Computed values

Compound; Symmetry; Theory; Result
TiBe12; I4/mmm; r2SCAN; "mean on site force constant (Ti) 207 N/m; mean on site force constant (Be) 153 N/m"
marcasite-type ruthenium ditelluride; Pnnm, no. 58; r2SCAN; "mean on site force constant (Ru) 234 N/m; mean on site force constant (Te) 185 N/m"
Ba3Mg2As4; C2/m; r2SCAN+rVV10; "mean on site force constant (Ba) 62 N/m; mean on site force constant (Mg) 82 N/m; mean on site force constant (As) 87 N/m"
half-Heusler DyPtBi; -; r2SCAN; "mean on site force constant (Dy) 134 N/m; mean on site force constant (Pt) 106 N/m; mean on site force constant (Bi) 132 N/m"
tetragonal Sc3GeN; P4/mbm, no. 127; r2SCAN; "mean on site force constant (Sc) 144 N/m; mean on site force constant (Ge) 96 N/m; mean on site force constant (N) 176 N/m"
cinnabar-type mercury selenide; -; r2SCAN+rVV10; "mean on site force constant (Hg) 95 N/m; mean on site force constant (Se) 109 N/m"
rhombohedral BiZnO3; R3, no. 146; r2SCAN; "mean on site force constant (Bi) 303 N/m; mean on site force constant (Zn) 105 N/m; mean on site force constant (O) 142 N/m"
PdPtS2; Pmmm; r2SCAN; "mean on site force constant (Pd) 197 N/m; mean on site force constant (Pt) 244 N/m; mean on site force constant (S) 238 N/m"
congolite (iron chlorine boracite); -; r2SCAN+U; "mean on site force constant (Fe) 149 N/m; mean on site force constant (B) 543 N/m; mean on site force constant (O) 425 N/m; mean on site force constant (Cl) 61 N/m"
brannerite cadmium metavanadate; -; r2SCAN; "mean on site force constant (Cd) 135 N/m; mean on site force constant (V) 585 N/m; mean on site force constant (O) 241 N/m"
Ba4TeS3; Cmmm; r2SCAN+rVV10; "mean on site force constant (Ba) 69 N/m; mean on site force constant (Te) 78 N/m; mean on site force constant (S) 53 N/m"
cubic Ba4As2Se; Fd-3m, no. 227; r2SCAN+rVV10; "mean on site force constant (Ba) 63 N/m; mean on site force constant (As) 67 N/m; mean on site force constant (Se) 48 N/m"